First-principles data

[PBEsol+DMFT] Nb₂MoPt (space group Fm-3m): γel = 14.880 mJ/(mol K²)
[r²SCAN] Ce₃Ru₄Ge₁₃ (space group P4₂mc): energy above the convex hull = 68 meV atom⁻¹, E_coh = 4.82 eV per atom, density of states at the Fermi energy = 0.49 per eV per atom, band-structure Sommerfeld coefficient γ_band = 23.0 mJ/(mol K²), theoretical density = 7.94 g/cm³
[r²SCAN] V₆CoIr (space group Pm-3): energy above the convex hull = 13 meV atom⁻¹, E_coh = 5.33 eV per atom, density of states at the Fermi energy = 0.56 per eV per atom, band-structure Sommerfeld coefficient γ_band = 10.56 mJ/(mol K²), theoretical density = 8.93 g/cm³, DFT+SOC formation energy = -0.353 eV per atom
[PBEsol+DMFT] NiPdSi (space group P4/nmm): γel = 1.026 mJ/(mol K²)
[PBEsol+DMFT] Sc₂CoIn₈ (space group P4/mmm): γel = 14.06 mJ/(mol K²)
[r²SCAN] Ca₂Rh₂Zn (space group Immm): energy above the convex hull = 0.0 meV atom⁻¹, E_coh = 3.79 eV per atom, density of states at the Fermi energy = 0.43 per eV per atom, band-structure Sommerfeld coefficient γ_band = 5.10 mJ/(mol K²), theoretical density = 5.82 g/cm³
[r²SCAN] τ-manganese aluminum (MnAl): phonon entropy Sph(50 K) = 1.4 J/(mol K), phonon entropy Sph(100 K) = 9.8 J/(mol K), phonon entropy Sph(200 K) = 31.0 J/(mol K), phonon entropy Sph(298 K) = 47.8 J/(mol K), phonon entropy Sph(600 K) = 80.6 J/(mol K), phonon entropy Sph(1000 K) = 105.6 J/(mol K)
[r²SCAN] Co₂Ni (space group P-3m1): energy above the convex hull = 39 meV atom⁻¹, E_coh = 4.69 eV per atom, density of states at the Fermi energy = 0.82 per eV per atom, band-structure Sommerfeld coefficient γ_band = 5.79 mJ/(mol K²), theoretical density = 9.20 g/cm³
[r²SCAN] LaCe₂PbSn₆ (space group Cmmm): energy above the convex hull = 18 meV atom⁻¹, E_coh = 4.05 eV per atom, density of states at the Fermi energy = 0.53 per eV per atom, band-structure Sommerfeld coefficient γ_band = 12.5 mJ/(mol K²), theoretical density = 7.84 g/cm³, DFT+SOC formation energy = -0.624 eV per atom
[a learned potential, harmonic, on a structure that the potential relaxed and DFT didn't] LaGdCuTiO₆ (space group P2₁): MLIP ratio of the top to the bottom of the first phonon gap (1 if gapless) = 1, zero-point vibrational energy (ZPVE) from a machine-learning interatomic potential = 60.1 meV atom⁻¹, vibrational entropy at 298 K by a learned potential = 212 J/(mol K)
[r²SCAN] HfRhAl₂ (space group Cmcm): energy above the convex hull = 54 meV atom⁻¹, E_coh = 5.55 eV per atom, density of states at the Fermi energy = 0.46 per eV per atom, band-structure Sommerfeld coefficient γ_band = 4.28 mJ/(mol K²), theoretical density = 8.41 g/cm³, DFT+SOC formation energy = -0.801 eV per atom
[PBEsol+DMFT] Sc₄PtNi₂Al (space group R-3m): γel = 15.536 mJ/(mol K²)
[r²SCAN] Ti₄PdIn (space group P4/mmm): energy above the convex hull = 22 meV atom⁻¹, E_coh = 4.52 eV per atom, density of states at the Fermi energy = 0.61 per eV per atom, band-structure Sommerfeld coefficient γ_band = 8.64 mJ/(mol K²), theoretical density = 6.63 g/cm³
[r²SCAN] PtAu3 (space group I4/mmm): energy above the convex hull = 28 meV atom⁻¹, E_coh = 3.96 eV per atom, density of states at the Fermi energy = 0.28 per eV per atom, band-structure Sommerfeld coefficient γ_band = 2.64 mJ/(mol K²), theoretical density = 19.3 g/cm³, DFT+SOC formation energy = 0.025 eV per atom
[r²SCAN+rVV10] a-In-Ga-Zn-Sn-O (cation ratio In:Ga:Zn:Sn = 53:18:15:14) (remark: a learned potential made the glass): vibrational entropy at 300 K = 2.59 k_B per atom, ZPE = 62.9 meV atom⁻¹
[r²SCAN+rVV10] Ag₄SnTe₅ (space group I4/m): energy above the convex hull = 37 meV atom⁻¹, E_coh = 2.95 eV per atom, density of states at the Fermi energy = 0.51 per eV per atom, band-structure Sommerfeld coefficient γ_band = 12.0 mJ/(mol K²), theoretical density = 7.77 g/cm³, DFT+SOC formation energy = -0.081 eV per atom
[r²SCAN] Ca₂ZnAl (space group Fm-3m): energy above the convex hull = 64 meV atom⁻¹, E_coh = 2.53 eV per atom, density of states at the Fermi energy = 0.53 per eV per atom, band-structure Sommerfeld coefficient γ_band = 5.04 mJ/(mol K²), theoretical density = 2.84 g/cm³
[r²SCAN+rVV10] In2GePo (space group I-42d): energy above the convex hull = 23 meV atom⁻¹, E_coh = 3.07 eV per atom, density of states at the Fermi energy = 0.003 per eV per atom, band-structure Sommerfeld coefficient γ_band = 0.024 mJ/(mol K²), theoretical density = 6.32 g/cm³, DFT+SOC formation energy = -0.085 eV per atom
[r²SCAN] BaNi9P5 (space group P63/mmc): energy above the convex hull = 0.0 meV atom⁻¹, E_coh = 4.77 eV per atom, density of states at the Fermi energy = 0.55 per eV per atom, band-structure Sommerfeld coefficient γ_band = 19.4 mJ/(mol K²), theoretical density = 6.96 g/cm³
[r²SCAN] Zn6Ga2Al (space group P-1): energy above the convex hull = 55 meV atom⁻¹, E_coh = 1.96 eV per atom, density of states at the Fermi energy = 0.28 per eV per atom, band-structure Sommerfeld coefficient γ_band = 5.85 mJ/(mol K²), theoretical density = 6.75 g/cm³
[r²SCAN] Na₂Er₂O(BO₃)₂ (space group P2₁/c): phonon entropy Sph(50 K) = 16 J/(mol K), phonon entropy Sph(100 K) = 64 J/(mol K), phonon entropy Sph(200 K) = 165 J/(mol K), phonon entropy Sph(298 K) = 248 J/(mol K), phonon entropy Sph(600 K) = 429 J/(mol K), phonon entropy Sph(1000 K) = 581 J/(mol K)
[r²SCAN] uranium oxysulfide (UOS) (space group P4/nmm): energy above the convex hull = 0.0 meV atom⁻¹, E_coh = 6.58 eV per atom, density of states at the Fermi energy = 0.03 per eV per atom, band-structure Sommerfeld coefficient γ_band = 0.24 mJ/(mol K²), theoretical density = 9.52 g/cm³, DFT+SOC formation energy = -2.811 eV per atom [measured: density = 9.6 g/cm³ (X-ray)]
[r²SCAN+rVV10] a-Te-Si (12 at.% Si, balance Te) (remark: a learned potential made the glass): vibrational entropy at 300 K = 5.83 k_B per atom, ZPE = 21.1 meV atom⁻¹
[self-consistent phonons (a learned potential corrected by r²SCAN, on DFT's structure as the potential relaxed it when warm)] Sr₂Nb₅O₉ (space group P4/mmm), temperature: 300: SCPH phonon entropy Sph(300 K) from an ML potential with an r²SCAN correction = 350 J/(mol K), anharmonicity measure σ^A at 300 K without zero-point motion (SCPH, r2SCAN-corrected potential) = 0.18